First-principles data

Calculations on ScAsO3 [C2/c, no. 15] with DFT-r2SCAN yield an EFG Vzz (As) of -26.6 ×10²¹ V/m², an asymmetry parameter of the electric field gradient at As of 0.31, a magnitude of CQ(As) of 200 MHz and a highest-frequency As NQR line of 102 MHz.